| Crystal | Space group | Method | Result |
|---|---|---|---|
| HgUO₄ | R-3m | DFT-r2SCAN | cell volume (hexagonal axes) 235.1 Å³; number of atoms in the cell 18 |
| LaPtSbO₆ | P312 | TM | volume of the conventional unit cell 125.7 Å³; number of formula units Z 1; volume per atom 13.97 Å³ |
| TaAs₂ | C2/m | MACE-MPA-0 (machine-learned potential) | unit cell volume 218.8 Å³; number of atoms in the cell 12 |
| α-Si3N4 | P31c | PET-MAD-S 1.6+D3(BJ) (machine-learned potential) | unit-cell volume (28 atoms) 289.7 Å³ |
| CaCoAgSi₂ | I-4m2 | SevenNet-0 (machine-learned potential) | unit cell volume (Z = 2) 174.1 Å³ |
| Ni₂Al | P-3m1 | DFT-r2SCAN | unit cell volume 67.32 Å³; number of atoms in the cell 6; volume per atom 11.22 Å³ |
| Cu₂HgSiTe₄ | Aem2 | DFT-r2SCAN | unit-cell volume 899.1 Å³; number of atoms in the cell 32; volume per atom 28.10 Å³ |
| BaLaN | P4/nmm | optB88-vdW | conventional cell volume 184.4 Å³; number of formula units Z 2; volume per atom 30.73 Å³ |
| Ga4As3Sb | Pmm2 | DFT-PBEsol | cell volume V 192.6 Å³; number of formula units Z 1 |
| NiPtSi₂ | P2₁/m | DFT-r2SCAN | conventional cell volume (8 atoms) 108.2 Å³; volume per atom 13.53 Å³ |
| CeMnCuGe₂ | I-4m2 | MACE-MPA-0 (machine-learned potential) | unit cell volume 181.1 Å³; number of atoms in the cell 10 |
| TlAg₂HgF₈ | F222 | DFT-r2SCAN | unit-cell volume (48 atoms) 678.7 Å³ |
| ZrMo2O7 | Pnna | r2SCAN+rVV10 | unit cell volume (Z = 4) 473.6 Å³ |
| alpha-AlH₃ | - | PET-OMat-S+D3(BJ) (machine-learned potential) | conventional cell volume (hexagonal axes, Z = 6) 192.7 Å³ |
| Nb2B3 | Cmcm | DFT-r2SCAN | unit cell volume 201.8 Å³; number of atoms in the cell 20 |
| La₂Hf₂O₇ pyrochlore | - | MACE-MPA-0 (machine-learned potential) | conventional cell volume (Z = 8) 1261 Å³ |